First-principles data

Compound	Symmetry	Functional	Result
Lu2ZnIn	I4/mmm	HSE06 hybrid DFT	cell volume (8 atoms) 187.3 Å³; volume per atom 23.41 Å³
In4P3N	P-43m	GGA-PBE	cell volume (8 atoms) 188.1 Å³; volume per atom 23.51 Å³
sodium lithium indium oxide NaLiIn2O4	I-4	r2SCAN meta-GGA	cell volume 229.2 Å³; number of formula units Z 2
AgGeF3	P2_1/c	r2SCAN meta-GGA	cell volume (Z = 4) 326.0 Å³
Zr-Ta-W compound ZrTaW	Imma	r2SCAN meta-GGA	cell volume 232.1 Å³; number of atoms in the cell 12; volume per atom 19.34 Å³
Ti-Mo-Ru-Co compound TiMoRu3Co3	P4mm	GGA-PBEsol	cell volume (Z = 1) 99.72 Å³
La5Sn3O	P63/mcm	r2SCAN meta-GGA	cell volume 527.2 Å³; number of formula units Z 2
Zn2Mg2S3Se	P3m1	GGA-PBE	cell volume (8 atoms) 179.9 Å³
tin arsenide Sn3As4	P-43m	MS2	cell volume 191.0 Å³; number of atoms in the cell 7
lanthanum calcium molybdenum oxide La2CaMoO6	R-3	MACE-MPA-0 (machine-learned potential)	cell volume (hexagonal axes) 437.1 Å³; number of formula units Z 3
Ni5SiB	Cc	r2SCAN meta-GGA	cell volume 283.6 Å³; number of atoms in the cell 28; volume per atom 10.13 Å³
FePt2Ni	P4/mmm	GGA-PBEsol	cell volume 52.70 Å³; number of formula units Z 1; volume per atom 13.18 Å³
w-boron nitride	P6_3mc	r2SCAN meta-GGA	cell volume 23.55 Å³; number of formula units Z 2
MnZn4Sn	R3m	GGA-PBEsol	cell volume (hexagonal axes, Z = 3) 282.8 Å³
Rb3TaSe2Po2	Fmm2	HSE06 hybrid DFT	cell volume 1366 Å³; number of atoms in the cell 32
Pd3Cu	Cmmm	PET-OMat-S (machine-learned potential)	cell volume (8 atoms) 116.3 Å³; volume per atom 14.54 Å³